Li2CdSnBr6 in R3, -1.5% biaxial strain in the (10-10) plane by r2SCAN meta-GGA → lowest optical phonon at the zone centre (negative if imaginary) 50.85 cm⁻¹
LuNa2GaS4 in I-4 by r2SCAN meta-GGA → lowest optical phonon at the zone centre (negative if imaginary) 87.31 cm⁻¹
Zn2Ge2P2SbAs in P1, +1.6% biaxial strain in the (001) plane by DFT (PBEsol) → lowest optical phonon at the zone centre (negative if imaginary) 69.06 cm⁻¹
FeCd2Ag in P4/mmm, +1% biaxial strain in the (001) plane by HSE06 hybrid DFT (remark: doubtful) → lowest optical phonon at the zone centre (negative if imaginary) 76.29 cm⁻¹
V4GePN2 in P-6m2 by DFT (PBEsol) → lowest optical phonon at the zone centre (negative if imaginary) 119.6 cm⁻¹, resistivity from phonons at 300 K (in the basal plane) 26.98 μΩ cm, resistivity from phonons at 300 K (along c) 49.34 μΩ cm, electron-phonon coupling constant λ 0.603, electrons' mean free path at 300 K 3.285 nm
Pb4CGe3 in P-4m2, +3% biaxial strain in the (001) plane, other dimensions held by DFT (PBEsol) → lowest optical phonon at the zone centre (negative if imaginary) 28.39 cm⁻¹
RbRhO2 in R-3m by DFT (PBEsol) → lowest optical phonon at the zone centre (negative if imaginary) 99.98 cm⁻¹, mean lattice thermal conductivity at 300 K 25.54 W/(m K), lattice thermal conductivity across the c axis at 300 K 34.25 W/(m K), lattice thermal conductivity along the c axis at 300 K 8.129 W/(m K), mean lattice thermal conductivity at 300 K with a single isotope of each element 26.09 W/(m K), mean electronic relative permittivity 7.194
Y3PdIn2 in P-3m1 by HSE12s → lowest optical phonon at the zone centre (negative if imaginary) -52.46 cm⁻¹
ZnInAlO4 in Imma by PET-MAD-S 1.6 (machine-learned potential) → lowest optical phonon at the zone centre (negative if imaginary) 103.6 cm⁻¹, mean lattice thermal conductivity at 300 K 13.18 W/(m K), mean lattice thermal conductivity at 300 K with a single isotope of each element 13.31 W/(m K)
MgCd2Zn4O7 in Cm, -0.5% biaxial strain in the (001) plane by DFT (PBEsol) → lowest optical phonon at the zone centre (negative if imaginary) 66.61 cm⁻¹
CaNi3B in P4mm, on the lattice of CaPt3B by DFT (PBEsol) (remark: doubtful: a control may not isolate what it is meant to, or may not be quite as described) → lowest optical phonon at the zone centre (negative if imaginary) 110.2 cm⁻¹
TiNbMoCu in F-43m, +1% biaxial strain in the (001) plane by PET-MAD-S 1.6 (machine-learned potential) → lowest optical phonon at the zone centre (negative if imaginary) 165.5 cm⁻¹